HSE06 fit to orders, Monte Carlo run on pyrophanite (MnTiO3) in R-3, transition: Néel finished: Néel temperature by the fit to orders in HSE06 = 63 K; vs measured: Néel temperature 62.3 K (MnTiO3 I, ilmenite, heat capacity maximum)